DFT results

When Sr3ZnGa2 in Cmmm is calculated with r²SCAN, the hyperbolic spectral bandwidth Δ(ħω) is 0.00 eV and the mean imaginary dielectric constant ε₂ due to interband transitions at wavelengths of 800 to 2500 nm is 23.